First-principles data

Crystal & Symmetry & Method & Result & experimental value \\
\hline
SrAgIn₁₁ & C2/m, monoclinic & r2SCAN & energy above hull 63 meV/atom; cohesive energy 2.50 eV/atom; states at Fermi level 0.37 per eV per atom; unenhanced Sommerfeld coefficient 11.3 mJ/(mol K²); density 6.94 g/cm³ & - \\
ThPd₅Cu₂ & I4/mmm, tetragonal & r2SCAN & energy above hull 0.0 meV/atom; cohesive energy 4.84 eV/atom; states at Fermi level 0.22 per eV per atom; unenhanced Sommerfeld coefficient 4.08 mJ/(mol K²); density 11.72 g/cm³; formation energy with spin-orbit coupling -0.567 eV/atom & - \\
NiCo₅Se₈ & F-43m, cubic & r2SCAN & energy above hull 8 meV/atom; cohesive energy 3.81 eV/atom; states at Fermi level 0.31 per eV per atom; unenhanced Sommerfeld coefficient 10.4 mJ/(mol K²); density 6.74 g/cm³ & - \\
CuCrTaS4 & Imma & r2SCAN & energy above hull 46 meV/atom; cohesive energy 4.84 eV/atom; states at Fermi level 0.33 per eV per atom; unenhanced Sommerfeld coefficient 5.39 mJ/(mol K²); density 5.69 g/cm³; formation energy with spin-orbit coupling -0.962 eV/atom & - \\
Mg₂Ni₆N & Fm-3m, cubic & r2SCAN & energy above hull 113 meV/atom; cohesive energy 4.18 eV/atom; states at Fermi level 0.55 per eV per atom; unenhanced Sommerfeld coefficient 11.79 mJ/(mol K²); density 6.94 g/cm³ & - \\
TlCu2Te2 & I4/mmm & r2SCAN & energy above hull 0.0 meV/atom; cohesive energy 3.08 eV/atom; states at Fermi level 0.33 per eV per atom; unenhanced Sommerfeld coefficient 3.90 mJ/(mol K²); density 7.79 g/cm³; formation energy with spin-orbit coupling -0.170 eV/atom & formation enthalpy -92 kJ/mol (298 K, EMF) \\
La₄MgAg₅ & P4/mmm, tetragonal & r2SCAN & energy above hull 60 meV/atom; cohesive energy 3.40 eV/atom; states at Fermi level 0.87 per eV per atom; unenhanced Sommerfeld coefficient 20.5 mJ/(mol K²); density 7.18 g/cm³ & - \\
Ti₄SnC₃ & P6₃/mmc, hexagonal & r2SCAN & energy above hull 1 meV/atom; cohesive energy 6.52 eV/atom; states at Fermi level 0.33 per eV per atom; unenhanced Sommerfeld coefficient 6.16 mJ/(mol K²); density 5.76 g/cm³; formation energy with spin-orbit coupling -0.913 eV/atom & - \\
Sn6As2Te3Se & C2/m & r2SCAN+rVV10 & energy above hull 41 meV/atom; cohesive energy 3.31 eV/atom; states at Fermi level 0.43 per eV per atom; unenhanced Sommerfeld coefficient 12.1 mJ/(mol K²); density 6.61 g/cm³; formation energy with spin-orbit coupling -0.203 eV/atom & - \\
CuNiMnS₄ & Imma, orthorhombic & r2SCAN & energy above hull 2 meV/atom; cohesive energy 3.98 eV/atom; states at Fermi level 0.31 per eV per atom; unenhanced Sommerfeld coefficient 5.04 mJ/(mol K²); density 4.49 g/cm³ & - \\
Ba₈PdBi₅ & I-4, tetragonal & r2SCAN+rVV10 & energy above hull 61 meV/atom; cohesive energy 3.56 eV/atom; states at Fermi level 0.77 per eV per atom; unenhanced Sommerfeld coefficient 25.5 mJ/(mol K²); density 6.49 g/cm³; formation energy with spin-orbit coupling -1.070 eV/atom & - \\
Y₂Co₂Ga₃ & C2/m, monoclinic & r2SCAN & energy above hull 97 meV/atom; cohesive energy 4.20 eV/atom; states at Fermi level 0.60 per eV per atom; unenhanced Sommerfeld coefficient 9.94 mJ/(mol K²); density 6.84 g/cm³ & - \\